First-principles data

formula & symmetry & case & functional & remark & result \\
\hline
ReAlGe & #107 & - & r²SCAN & - & calculated band-gap energy 0.25 eV \\
YRh3Sn2 & #183 & - & PBEsol & - & atomic volume 19.3 Å3/atom \\
strontium aluminum tantalate & #87 & at the lattice parameters of Sr2AlBiO6 & PBEsol & without LO-TO splitting & top zone-centre optical mode 789 1/cm \\
Ti5TaO12 & #12 & - & r2SCAN+U & - & convex hull distance ΔE_hull 10 meV atom⁻¹; density 5.26 g cm⁻³; spin-orbit-corrected formation energy per atom -3.270 eV per atom \\
Ba2Zn2Bi3 & Cmcm & - & r2SCAN+rVV10 & - & number of electrons in occupied 5p states per Ba atom 6.0; normalized first moment of the occupied Ba 5p projected density of states about EF -14.18 eV; number of electrons in occupied 3d states per Zn atom 10; normalized first moment of the occupied Zn 3d projected density of states about EF -7.61 eV; number of electrons in occupied 6s states per Bi atom 1.9; normalized first moment of the occupied Bi 6s projected density of states about EF -10.92 eV \\
YRhCuZn & #216 & - & HSE06 & - & lowest optical-branch frequency at the BZ center (negative for an imaginary mode) 87.13 1/cm \\
Mg2Ni5Si4 & Fmmm & - & r²SCAN & - & D(EF) 0.39 per eV per atom \\
Ba2Pd3Ga5 & #72 & - & r²SCAN & - & volume-normalised absorption cross-section of a small spherical particle in water over 400–700 nm 27 μm²/μm³; volume-normalised absorption cross-section of a small spherical particle in water over 700–1350 nm 4.6 μm²/μm³ \\
Pt8Cu3B2 & #12 & - & r²SCAN & - & reflectance at a wavelength of 450 nm 53 %; reflectance at a wavelength of 550 nm 58 %; reflectance at a wavelength of 633 nm 59 %; reflectance at a wavelength of 650 nm 59 % \\
ZnIn2SeS3 & #1 & - & r2SCAN+rVV10 & - & mean Zn Bader volume 13.7 Å3; mean In Bader volume 19.1 Å3; mean Se Bader volume 31.9 Å3; mean S Bader volume 29.1 Å3 \\
Pt3AgB & #187 & - & r²SCAN & - & Im ε_inter at ħω = 0.5 eV 16; Im ε_inter at ħω = 0.75 eV 20; Im ε_inter at ħω = 1 eV 27; Im ε_inter at ħω = 1.25 eV 25; Im ε_inter at ħω = 1.5 eV 33; Im ε_inter at ħω = 2 eV 18 \\
Sc3Am(BO3)4 & #5 & - & r²SCAN & - & magnitude of ms(Am) with SOC 5.31 μB; spin contribution to the total magnetic moment with SOC 5.84 μB per formula unit \\
Ag2Zn & #164 & - & r²SCAN & - & D(EF) 0.28 per eV per atom \\
non-crystalline Ti0.45Ta0.38Ba0.17O2.02 & - & - & r2SCAN+rVV10 & a learned potential made the glass & electronic dielectric constant 4.44; relative permittivity εr (static) 23.3 \\
AgAl3As2Se2 & #115 & Se-on-Al antisite (Se(Al)), 1d site at (0, 0, 0.5), at the chemical potential limit giving the lowest defect formation energy & r2SCAN with HSE06 band edges & - & formation energy with the Fermi level at midgap 3.03 eV \\
ScHf & Pmmn & - & r²SCAN & - & mean imaginary part of the interband dielectric function from 800 to 2500 nm 28 \\